cubic antiperovskite La3AlN
functional: r2SCAN
cell volume (5 atoms): 132.7 Å³

orthorhombic Sn2WO4 (space group Pnc2)
functional: r²SCAN+rVV10
cell volume (70 atoms): 1099 Å³

hexagonal WN (space group P63/mmc)
functional: PW91
cell volume: 40.95 Å³
number of formula units Z: 2

cubic SrZrO3 (space group Pm-3m)
functional: PBEsol
cell volume (5 atoms): 70.63 Å³

monoclinic Ag2LaSbTe3S (space group Pm)
functional: r²SCAN+D3(BJ)+SOC
cell volume: 223.6 Å³
number of formula units Z: 1

TaC (space group F-43m)
functional: PBEsol
cell volume: 110.0 Å³
number of atoms in the cell: 8
volume per atom: 13.75 Å³

monoclinic Y2PaTc2 (space group C2/c)
functional: PBEsol
cell volume (Z = 4): 446.8 Å³
volume per atom: 22.34 Å³

YOCl (space group R-3m)
functional: HSE06+D3
cell volume (hexagonal axes): 349.8 Å³
number of atoms in the cell: 18

tetragonal CdSnBi2 (space group I-42d)
functional: HSE06
cell volume: 610.4 Å³
number of atoms in the cell: 16

rhombohedral CdSn2As2 (space group R-3m)
functional: PET-MAD-S 1.6 (machine-learned potential)
cell volume (hexagonal axes): 371.5 Å³
number of atoms in the cell: 15
volume per atom: 24.77 Å³

tetragonal Nb5Mo4Rh (space group P4/mmm)
functional: r2SCAN
cell volume: 165.8 Å³
number of atoms in the cell: 10

tetragonal PdPt3Zn4 (space group P4/mmm)
functional: r2SCAN
cell volume: 112.7 Å³
number of formula units Z: 1

rhombohedral Sn2Si3Ge5 (space group R3m)
functional: PBE
cell volume (hexagonal axes): 749.7 Å³
number of formula units Z: 3

Ga4PAs2Sb (space group R3m)
functional: SevenNet-l3i5 (machine-learned potential)
cell volume (hexagonal axes): 582.9 Å³
number of formula units Z: 3
volume per atom: 24.29 Å³

trigonal Ta2N (space group P-3m1)
functional: r2SCAN
cell volume: 40.05 Å³
number of formula units Z: 1

AsP (space group R-3m)
functional: BEEF-vdW
cell volume (hexagonal axes, 12 atoms): 262.6 Å³

monoclinic Pd2Cu3Zn (space group C2/m)
functional: r2SCAN
cell volume: 311.0 Å³
number of formula units Z: 4

hexagonal PdPtSi (space group P-62m)
functional: PET-OMat-S (machine-learned potential)
cell volume: 132.8 Å³
number of formula units Z: 3

monoclinic CoTiTa2O8 (space group C2/m)
functional: r²SCAN+U
cell volume (Z = 2): 269.3 Å³

rhombohedral KNbO3 (space group R3m)
functional: PBEsol
cell volume (hexagonal axes, Z = 3): 192.3 Å³
volume per atom: 12.82 Å³

orthorhombic Cs2MgSn3Se8 (space group P212121)
functional: PBE
cell volume (56 atoms): 2098 Å³
volume per atom: 37.46 Å³

EuPd3B (space group Pm-3m)
functional: PBEsol
cell volume: 79.22 Å³
number of formula units Z: 1

hexagonal Zr4Al3C6 (space group P-6m2)
functional: r2SCAN
cell volume: 162.1 Å³
number of formula units Z: 1

rhombohedral Ag6(PF6)F6 (space group R-3)
functional: r2SCAN
cell volume (hexagonal axes, 57 atoms): 873.2 Å³